First-principles data

At the PET-OMat-S (machine-learned potential) level, Mo$_2$NiRh [Pmm2] shows a conventional cell volume of 55.88 Å³ and a number of formula units Z of 1.
According to DFT-PBEsol, In$_4$AlN$_2$As$_3$ [C2] has a unit cell volume of 416.1 Å³ and a number of atoms in the cell of 20.
According to DFT-r2SCAN, NdInVN$_3$ [P2$_1$/c] has a unit cell volume of 395.0 Å³ and a number of formula units Z of 4.
According to DFT-r2SCAN, Bi$_2$TcO$_5$ [C2/m] has a unit-cell volume (Z = 4) of 471.4 Å³.
At the PET-OMAD-S (machine-learned potential) level, AgCu$_5$Sn$_6$ [P-3m1] shows a unit-cell volume of 226.9 Å³ and a number of formula units Z of 1.
According to DFT-r2SCAN, A15 W$_3$Si [Pm-3n] has a volume of the unit cell (Z = 2) of 118.6 Å³.
According to r²SCAN+rVV10, CsLaTeCl2 [Cmcm] has a volume of the conventional unit cell of 775.0 Å³ and a number of formula units Z of 4.
At the DFT-PBEsol level, Fe$_2$CoPt$_8$ [C2/m] shows a volume of the unit cell (22 atoms) of 310.3 Å³ and a volume per atom of 14.11 Å³.
According to SevenNet-0 (machine-learned potential), SnGeSi2O8 [P1] has a cell volume V of 206.7 Å³ and a number of formula units Z of 1.
At the CHGNet 0.3.0 (machine-learned potential) level, tetragonal BaFe$_2$As$_2$ shows a unit cell volume (Z = 2) of 201.2 Å³ and a volume per atom of 20.12 Å³.
According to r²SCAN+SOC, TiWPtCu [P4mm] has a unit-cell volume (Z = 1) of 59.08 Å³.
According to vdW-DF3-opt1, V$_2$Nb$_4$C$_3$ [P-3m1] has a unit cell volume of 115.9 Å³, a number of formula units Z of 1 and a volume per atom of 12.87 Å³.
At the DFT-r2SCAN level, TiCu$_2$Pt [P4mm] shows a unit-cell volume (4 atoms) of 54.38 Å³.
At the MACE-MPA-0 (machine-learned potential) level, Zn$_3$SeTe$_2$ [C2/c] shows a cell volume V of 553.8 Å³, a number of atoms in the cell of 24 and a volume per atom of 23.08 Å³.
At the DFT-r2SCAN level, WCo$_2$Al$_3$ [P4/mmm] shows a cell volume of 75.36 Å³ and a number of atoms in the cell of 6.
According to DFT-PBE, rhombohedral Bi has a unit-cell volume (hexagonal axes, 6 atoms) of 220.9 Å³.